Computed values

HfNbCu2 [P4mm]
functional: r2SCAN meta-GGA
mass density: 10.55 g/cc
formation energy with respect to competing phases: 47 meV per atom
E_coh: 5.23 eV/atom
DOS at the Fermi level: 0.63 per eV per atom

NiIn18Mo2O36 [P1]
functional: r2SCAN meta-GGA
mass density: 6.90 g/cc
formation energy with respect to competing phases: 78 meV per atom
E_coh: 4.56 eV/atom

aluminum antimonate [Cmm2]
functional: r2SCAN meta-GGA
mass density: 5.76 g/cc
formation energy with respect to competing phases: 29 meV per atom
E_coh: 5.20 eV/atom

As16Te31Se53 glass (at.%)
functional: r²SCAN+rVV10
ρ: 4.925 g/cc
modulus of elasticity: 16.089 GPa
average CN: 2.257
mean nearest-neighbour bond distance: 2.541 Å